HSE06 hybrid DFT run on ScGaMoO6 [P42nm] finished: electronic part of the relative permittivity (ε_el) = 5.14, RI = 2.27, optical birefringence = 0.079, sub-bandgap reflectance = 0.150, electronic polarisability = 13.7 Å³ per formula unit
r2SCAN meta-GGA run on zinc selenite [Pbca] finished: electronic part of the relative permittivity (ε_el) = 3.50, ionic contribution to the dielectric constant = 5.50, RI = 1.87, optical birefringence = 0.174, sub-bandgap reflectance = 0.092, electronic polarisability = 7.32 Å³ per formula unit
HSE06 hybrid DFT run on ZnCoTeO6 [P-31c] finished: electronic part of the relative permittivity (ε_el) = 5.36, RI = 2.32, optical birefringence = 0.444, sub-bandgap reflectance = 0.157, electronic polarisability = 13.4 Å³ per formula unit
r2SCAN meta-GGA run on MgAl2SnO6 [R3] finished: electronic part of the relative permittivity (ε_el) = 3.40, ionic contribution to the dielectric constant = 7.21, RI = 1.84, optical birefringence = 0.038, sub-bandgap reflectance = 0.088, electronic polarisability = 10.3 Å³ per formula unit
HSE06 hybrid DFT run on BaYSi4N7 [P63mc] finished: electronic part of the relative permittivity (ε_el) = 4.71, RI = 2.17, optical birefringence = 0.001, sub-bandgap reflectance = 0.136, electronic polarisability = 20.7 Å³ per formula unit
HSE06 hybrid DFT run on NaYMgWO6 [P21] finished: electronic part of the relative permittivity (ε_el) = 3.76, RI = 1.94, optical birefringence = 0.055, sub-bandgap reflectance = 0.102, electronic polarisability = 13.0 Å³ per formula unit
r2SCAN meta-GGA run on Sr3Ga3Ge2NbO14 [P321] finished: electronic part of the relative permittivity (ε_el) = 3.45, ionic contribution to the dielectric constant = 11.4, RI = 1.86, optical birefringence = 0.080, sub-bandgap reflectance = 0.090, electronic polarisability = 33.5 Å³ per formula unit
r2SCAN and r2SCAN+rVV10 run on rubidium tetrathiophosphate [Pnma] finished: electronic part of the relative permittivity (ε_el) = 3.38, ionic contribution to the dielectric constant = 3.63, RI = 1.84, optical birefringence = 0.011, sub-bandgap reflectance = 0.087, electronic polarisability = 24.5 Å³ per formula unit